Na2CdBr4 (space group Cmmm) by vdW-DF-C09 -> cell volume 398.5 Å³, number of formula units Z 2